Calculated properties

crystal; space group; functional; remark; formation energy from the elements [eV/atom]; observed
Cu5Cr2O2(PO4)4; C2/m; r²SCAN+U; -; -1.95; -
TlGaSSe; P63mc; r²SCAN+D3(BJ); -; -0.44; -
HfZrMnCo; F-43m; DFT (r2SCAN); -; -0.14; -
Sc3Fe2Si3; Cmcm; DFT (r2SCAN); -; -0.68; -
Ni14RuCu; Amm2; DFT (r2SCAN); -; 0.06; -
YSbSe4; P21/c; r²SCAN+rVV10; -; -0.98; -
Zr6PdSn; P3; DFT (r2SCAN); -; -0.39; -
Nb3Co2Cu; P-3m1; PET-OMat-S (machine-learned potential); -; 0.00; -
KTlMnF6; P-31c; r²SCAN+U; -; -2.57; -
CuZn2AlSe4; I-42m; r²SCAN+rVV10; -; -0.78; -
ordered LaGe1.5Si0.5; Pmm2; DFT (r2SCAN); -; -0.69; -
C12H16CaN12O16Rb2; C2/m; r²SCAN+rVV10; -; -0.96; -
A15 V3Al; -; vdW-DF-C09; doubtful; -0.11; -
CH10AlFN2O6P2; Cmcm; r²SCAN+rVV10; -; -1.44; -
Pd2HfO6; C2/m; DFT (r2SCAN); -; -1.51; -
Al3PAs2; P-3m1; PET-OMat-S (machine-learned potential); -; -0.24; -
rock-salt AgF; Fm-3m; PBE0; -; -1.07; formation enthalpy = -48.5 kcal/mol (NaCl type, 298 K)
Co2Mn3O8; Pmn21; DFT (r2SCAN); -; -1.81; -
Hf4WC5; P63/mmc; DFT (r2SCAN); -; -0.89; -
Na4Li8Sn3Sb; Pm-3m; DFT (r2SCAN); -; -0.42; -
Ta2WC3; Immm; DFT (r2SCAN); -; -0.36; -
KBe2P3O10; C2/c; DFT (r2SCAN); -; -2.62; -
LaYPdGa; Amm2; DFT (r2SCAN); -; -0.75; -
TiPt3Cu2; Cmmm; DFT (r2SCAN); -; -0.62; -